Computed values

formula  space group  method  remark  total magnetic moment [μB/formula unit]
MnNi$_3$  #123  PBE  -  0.00
pyrite-type nickel diselenide  #205  r²SCAN+D4  in its own antiferromagnetic order  0.00
Pr2O3  P-3m1  PBEsol  other calculations of this phase find no net moment  4.0
BaRh$_2$Sb$_2$  #139  r²SCAN+rVV10  -  0.00